{"formula": "Cs3RbSe2", "sg": "P-4m2", "xc": "SevenNet-l3i5 (machine-learned potential)", "single-crystal elastic constant C44 [GPa]": 3.42, "Hill-averaged Poisson ratio": 0.325, "speed of sound (longitudinal, polycrystalline) [km s⁻¹]": 2.286, "polycrystalline shear wave velocity [km s⁻¹]": 1.164, "Debye temperature from elastic constants [K]": 105.5}
{"formula": "strontium zinc iridium oxide Sr2ZnIrO6", "sg": "I4/m", "xc": "r2SCAN", "ΔE to next VB (same spin) [eV]": 0.33}